[PBE+D3] boron nitride (space group F-43m), +3% (001) biaxial strain: E_strain = 27.44 meV/atom, half-trace of the in-plane stress tensor (compression negative) = 24.04 GPa
[PBEsol] Li2AgAuS2 (space group C2/c): volumetric mass density = 5.78 g cm⁻³
[PBEsol] gallium monophosphide, -2% (111) biaxial strain: frequency of the lowest Γ-point optical mode (negative values denote imaginary frequencies) = 366.0 cm⁻¹, average ε_∞ = 10.46, static refractive index n(0) averaged over directions = 3.234 [measured: unstrained GaP (sphalerite, F-43m): refractive index = 3.37; unstrained GaP (zincblende, F-43m): electronic permittivity = 9.09 (300 K)]
[PBEsol] Fe2OS (space group R3m): calculated E_g = 0.0 eV
[HSE06@PBE] AlYN2 (space group P3m1), -1.5% (0001) biaxial strain: calculated direct gap E_g,dir = 3.882 eV
[r2SCAN+D4] SiNCl (space group Pmmn) (remark: without LO-TO splitting): maximum zone-center phonon frequency (no LO-TO splitting) = 1018 cm⁻¹
[PET-OMAD-S (machine-learned potential)] Mo2Ti (space group I4/mmm): c44 = 53.31 GPa, Poisson's ratio (Voigt–Reuss–Hill average) = 0.347, isotropic aggregate V_P = 5.667 km/s, S-wave velocity of the polycrystalline material = 2.744 km/s, Debye temperature (elastic) = 369.5 K
[AM05+SOC] cadmium(II) telluride: calculated E_g = 0.4 eV [measured: band gap = 1.44 eV (cubic, direct)]
[PET-OMat-S+D3(BJ) (machine-learned potential)] Ge3Si (space group P3m1), -4.5% biaxial strain in the (0001) plane: mean atomic volume = 21 Å³ per atom
[r2SCAN] VTiCaO5 (space group Pmn21): shear elastic modulus = 48 GPa, Young's modulus E = 120 GPa
[PBE] zinc germanium dinitride (space group R-3m): electron band mass = 0.40 m₀
[PET-MAD-S 1.6 (machine-learned potential)] SnPtAuIn (space group P3m1): c44 = 33.53 GPa, Poisson's ratio (Voigt–Reuss–Hill average) = 0.362, isotropic aggregate V_P = 3.224 km/s, S-wave velocity of the polycrystalline material = 1.500 km/s, Debye temperature (elastic) = 180.9 K
[r2SCAN] FePuH8 (space group Fm-3m): maximum local magnetic moment = 4.89 Bohr magnetons, saturation magnetic polarisation J_s = 0.00 T, abs(P(E_F)) = 0.0 %, E(lowest non-FM order) − E(FM) = -30 meV per magnetic atom
[rev-vdW-DF2] BNI (space group P21/c): mean atomic volume = 20 Å³ per atom
[PBE] Al2GaN3 (space group P3m1), -2% (0001) biaxial strain: E_strain = 13.61 meV/atom, half-trace of the in-plane stress tensor (compression negative) = -9.870 GPa
[HSE06] Ca2TeCl2 (space group R-3m): calculated E_g = 3.3 eV